Computed values

DFT-PBE run on orthorhombic Cr2ErB6 in Immm finished: density = 6.82 g/cm³, energy above competing phases = 28 meV/atom, states at Fermi level = 0.46 per eV per atom
DFT-r2SCAN run on monoclinic IrBr2F4 in C2/m finished: density = 5.66 g/cm³, energy above competing phases = 15 meV/atom, cohesive energy = 3.06 eV/atom, states at Fermi level = 0.37 per eV per atom
DFT-r2SCAN run on triclinic MnTlCl4 in P-1 finished: density = 4.12 g/cm³, energy above competing phases = 28 meV/atom, cohesive energy = 3.06 eV/atom
r2SCAN+rVV10 run on rhombohedral PdCdF6 in R-3 finished: density = 5.31 g/cm³, energy above competing phases = -73 meV/atom, cohesive energy = 3.28 eV/atom; vs measured: density = 5.07 g/cm³ (LiSbF6 type, direct density measurement)
r2SCAN+rVV10 run on Tb2ZnSb4 in P-4m2 finished: density = 7.95 g/cm³, energy above competing phases = 14 meV/atom, states at Fermi level = 0.28 per eV per atom
r2SCAN+rVV10 run on KNi2F8 in P-1 finished: density = 3.55 g/cm³, cohesive energy = 3.72 eV/atom
DFT-r2SCAN run on Ti3Bi in Cmcm, no spin finished: density = 7.91 g/cm³, cohesive energy = 4.23 eV/atom, states at Fermi level = 1.13 per eV per atom
DFT-r2SCAN run on Os2B3 in P63/mmc finished: density = 14.35 g/cm³, cohesive energy = 7.24 eV/atom, states at Fermi level = 0.16 per eV per atom; vs measured: density = 14.48 g/cm³ (hexagonal, theoretical density from lattice)
DFT-r2SCAN run on LiLaSi in I41md finished: density = 4.12 g/cm³, energy above competing phases = 117 meV/atom, cohesive energy = 3.89 eV/atom, states at Fermi level = 0.06 per eV per atom
DFT-r2SCAN run on tetragonal AuNa2SbS4 in I-42m finished: density = 3.88 g/cm³
DFT-r2SCAN run on cubic Rh3YC in Pm-3m finished: density = 9.51 g/cm³, energy above competing phases = 8 meV/atom, cohesive energy = 6.16 eV/atom, states at Fermi level = 0.09 per eV per atom
DFT-PBE run on orthorhombic NiSeO3 in Pnma finished: density = 5.49 g/cm³, energy above competing phases = 35 meV/atom, cohesive energy = 4.06 eV/atom
DFT-r2SCAN run on chalcopyrite CdSiP2 finished: density = 3.96 g/cm³, energy above competing phases = -114 meV/atom, cohesive energy = 3.42 eV/atom; vs measured: density = 3.97 g/cm³ (298 K, pycnometry)
DFT-r2SCAN run on BeHf4N5 in R3m finished: density = 11.75 g/cm³, energy above competing phases = 151 meV/atom, cohesive energy = 6.96 eV/atom, states at Fermi level = 0.23 per eV per atom
r2SCAN+U run on rhombohedral CrMn2SbO6 in R3 finished: density = 5.55 g/cm³, energy above competing phases = -2 meV/atom
DFT-PBEsol run on cubic Al8Ni4Mg3 in Fm-3m finished: density = 4.03 g/cm³, states at Fermi level = 0.29 per eV per atom